Simulation summary

Task: estimate the DFT (r2SCAN) result for Ca₃PdAu₃ (space group #12).
Answer: average Bader charge of Ca 1.41 e, average Bader charge of Pd -0.77 e and average Bader charge of Au -1.16 e

Q: What does r2SCANh give for Bi₃GaO₆ (space group #8) (NSP calculation)?
A: The ΔHf is -1.41 eV atom⁻¹.

Task: estimate the DFT (r2SCAN) result for the (101) facet of Th₂Tl (space group #140) (top layer Th, then Tl).
Answer: surface formation energy 1.11 J/m2

Task: estimate the LAK result for BaTl₂Se₂O₈ (space group #166).
Answer: hole effective mass mh* harmonically averaged over directions 2.589 m_e

Task: estimate the DFT (r2SCAN) result for Y₃Ru₂Ir (space group #123).
Answer: average volume of yttrium atoms by Bader partitioning 14.0 Å³, average volume of ruthenium atoms by Bader partitioning 24.6 Å³ and average volume of iridium atoms by Bader partitioning 26.3 Å³

Task: estimate the r2SCAN+rVV10 result for Ca2NiSi (space group R3m).
Answer: ratio of absorption cross-section to particle volume for a small sphere suspended in water at wavelengths of 400 to 700 nm 44 μm²/μm³ and ratio of absorption cross-section to particle volume for a small sphere suspended in water at wavelengths of 700 to 1350 nm 7.3 μm²/μm³

Task: estimate the r2SCAN+rVV10 with HSE06 band edges result for single-layer PtS₂ supported on HfTe₂ (remark: this method failed a lab check: a barrier's change between two contacts, against spectra).
Answer: n-type SBH 0.656 eV and p-type SBH 1.99 eV

Q: What does DFT (LDA) give for a neutral missing N atom (site 2 of 2) in YSc₂Ga₃N₆ (space group #12) (vs. pure elements, 36 atoms/cell) (remark: doubtful: it includes the strain energy of another functional's geometry)?
A: The defect formation energy is 3.65 eV.

Q: What does DFT (r2SCAN) give for a chemically disordered alloy of Sr₀.₉₆₉Ni₀.₀₃₁O (space group #225)?
A: The ΔE_mix is 22.3 meV/atom, the interaction parameter of mixing Ω_mix is 1.474 eV per shared site, the spin magnetisation per atom is 0.03 μ_B/atom, the volumetric mass density is 4.99 g/cm3 and the relative volume deviation from Vegard's law is 1.3 %.

Q: What does r2SCAN+rVV10 with HSE06 band edges give for S on the O site in Te₄O₉ (space group #148) (18f (0.03, 0.18, 0.9), at equilibrium with the competing phases the host would decompose into) (remark: further charges may be stable)?
A: The E_form at the VBM (q = +4) is 0.29 eV, the E_form at the VBM (q = +3) is 1.84 eV, the E_form at the VBM (q = +2) is 3.10 eV, the E_form at the VBM (q = +1) is 4.36 eV and the E_form at the VBM (q = 0) is 5.52 eV.

Q: What does DFT (PBEsol) give for RuIn3 (space group P42/mnm) (-0.5% uniaxial strain along [100])?
A: The strain energy per atom is 0.231 meV/atom and the tension-positive uniaxial stress is -0.617 GPa.

Task: estimate the DFT (r2SCAN) result for CuSc₂O₄ (space group #14).
Answer: volumetric mass density 4.64 g/cm3, energy relative to the most stable decomposition products 54 meV/atom and E_coh per atom 6.25 eV atom⁻¹